HSE06 run on rhombohedral Rb2SrCr3H12 in R-3m finished: calculated E_g = 0.00 eV
r2SCAN run on orthorhombic ZrV2Mo in Immm finished: plasma energy ħω_p = 3.93 eV, square root of the mean-square Fermi velocity = 3.13 ×10⁵ m/s, ρ_0λ product = 11.1 ×10⁻¹⁶ Ω m², ħω_p,min = 3.26 eV, maximum plasma frequency = 4.80 eV, ρλ along the most favorable axis = 7.42 ×10⁻¹⁶ Ω m²
r2SCAN+rVV10 run on non-crystalline zinc tin gallium oxide (Zn0.41Sn0.32Ga0.27O1.455) (remark: a learned potential made the glass; this method failed its lab check; its conductivities tend to be low) finished: κ_AF at 100 K = 0.439 W/(m·K), κ_AF at 150 K = 0.578 W/(m·K), κ_AF at 200 K = 0.672 W/(m·K), κ_AF at 250 K = 0.737 W/(m·K), κ_AF at 400 K = 0.839 W/(m·K), κ_AF at 500 K = 0.870 W/(m·K)
r2SCAN+rVV10 run on C2H5Li2NO6S in Pna21 finished: vibrational free energy at 50 K = 173 meV/atom, vibrational free energy at 100 K = 172 meV/atom, vibrational free energy at 200 K = 165 meV/atom, vibrational free energy at 298 K = 155 meV/atom, vibrational free energy at 600 K = 99 meV/atom, vibrational free energy at 1000 K = -17 meV/atom
r2SCAN run on Ti6CuSb2 in P-62m finished: Bader partial charge averaged over Ti sites = 1.00 e, Bader partial charge averaged over Cu sites = -2.25 e, Bader partial charge averaged over Sb sites = -1.89 e
r2SCAN run on Mn2GeTe2F2 in P-4m2 finished: average QTAIM atomic volume of Mn = 12.3 Å³, average QTAIM atomic volume of Ge = 23.5 Å³, average QTAIM atomic volume of Te = 34.9 Å³, average QTAIM atomic volume of F = 11.9 Å³
HSE06+BSE run on hexagonal Mg2Sc2O5 in P63/mmc finished: E_b^exc of the direct-exciton ground state = 0.677 eV, refractive index n at 589 nm with electron-hole interaction = 1.974
r2SCAN+rVV10 run on orthorhombic C3H5N3O2 in Pna21 finished: electron DOS mass m_de = 5.6 mₑ, 300 K effective density of conduction-band states N_C = 3.3e+20 cm⁻³, energy difference between the first and second conduction bands = 0.00 eV, hole effective mass = 6.2 mₑ, hole DOS mass m_dh = 7.6 mₑ, valence-band effective DOS at room temperature = 5.2e+20 cm⁻³
r2SCAN run on orthorhombic Y3RuN in Cmcm finished: plasma energy ħω_p = 2.28 eV, square root of the mean-square Fermi velocity = 3.14 ×10⁵ m/s, ρ_0λ product = 31.4 ×10⁻¹⁶ Ω m², ħω_p,min = 1.40 eV, maximum plasma frequency = 2.79 eV, ρλ along the most favorable axis = 23.0 ×10⁻¹⁶ Ω m²
r2SCAN run on triclinic Zn3Ga2Al2 in P-1 finished: zinc 3d occupation number per atom = 9.9, band center ε_3d − E_F of occupied Zn states = -7.90 eV, gallium 4s occupation number per atom = 1.3, band center ε_4s − E_F of occupied Ga states = -6.29 eV, gallium 4p occupation number per atom = 2.5, band center ε_4p − E_F of occupied Ga states = -3.86 eV
HSE06 + SOC run on orthorhombic NaBF4, mobile electrons finished: Seebeck coefficient at 900 K and a carrier concentration of 1e+18 cm⁻³ = -576 μV/K, Seebeck coefficient at 900 K and a carrier concentration of 1e+19 cm⁻³ = -379 μV/K, Seebeck coefficient at 900 K and a carrier concentration of 1e+20 cm⁻³ = -191 μV/K
r2SCAN+rVV10 run on orthorhombic Ni2Si(100)/cubic Y2Ti2O7(100) (remark: this method failed a lab check: work of separation) finished: W_sep = 1.43 J/m²
r2SCAN run on trigonal LiNpCu2P2 in P-3m1 finished: average QTAIM atomic volume of Li = 3.1 Å³, average QTAIM atomic volume of Np = 20.4 Å³, average QTAIM atomic volume of Cu = 13.4 Å³, average QTAIM atomic volume of P = 20.7 Å³
r2SCAN run on tetragonal V3W2Re2Os2Al in I4/mmm finished: formation energy per atom = -0.31 eV/atom
r2SCAN+U run on monoclinic Mg4CoFe10O20 in C2/c finished: volumetric mass density = 4.67 g/cm³, energy relative to competing phases = 3 meV/atom
r2SCAN+rVV10 run on trigonal Cd2SeS in P3m1, absolute temperature 300 K finished: median heat-carrier MFP = 100 nm, thermal-conductivity-weighted median phonon group velocity = 1.6 km s⁻¹, median heat-carrier lifetime = 64 ps
r2SCAN+U run on monoclinic Sr3CoNbO7 in Cm finished: Bader partial charge averaged over Sr sites = 1.61 e, Bader partial charge averaged over Co sites = 1.67 e, Bader partial charge averaged over Nb sites = 2.86 e, Bader partial charge averaged over O sites = -1.34 e
r2SCAN run on tetragonal Sr2TeF2 in I4/mmm finished: Bader partial charge averaged over Sr sites = 1.61 e, Bader partial charge averaged over Te sites = -1.47 e, Bader partial charge averaged over F sites = -0.87 e
r2SCAN run on monoclinic ZnIn6Sn in C2/m finished: worst-axis resistivity scaling figure of merit ρ_0 × λ = 9.63 ×10⁻¹⁶ Ω m²
r2SCAN run on cubic Na2Pd6P in Fm-3m finished: average QTAIM atomic volume of Na = 7.9 Å³, average QTAIM atomic volume of Pd = 20.0 Å³, average QTAIM atomic volume of P = 11.6 Å³
r2SCAN+rVV10 with HSE06 band edges run on bilayer with GeI2 on top of Mo0.75W0.25Se2 finished: conduction band offset ΔE_c (positive if lower in Mo0.75W0.25Se2) = 0.164 eV
r2SCAN+rVV10 run on monoclinic C16H12BrN in C2 finished: average QTAIM atomic volume of C = 10.7 Å³, average QTAIM atomic volume of H = 6.5 Å³, average QTAIM atomic volume of N = 21.9 Å³, average QTAIM atomic volume of Br = 34.3 Å³
r2SCAN+rVV10 run on monoclinic Sr2Mg3HgBi4 in C2/m finished: volume per atom = 31.7 Å^3/atom
r2SCAN+rVV10 run on non-crystalline Sb-Te-Si (36 at.% Te and 13 at.% Si, balance Sb) (remark: a learned potential made the glass; this method failed its lab check; its conductivities tend to be low) finished: k_AF (T = 300 K) = 0.140 W/(m·K), thermal diffusivity at room temperature = 0.118 mm²/s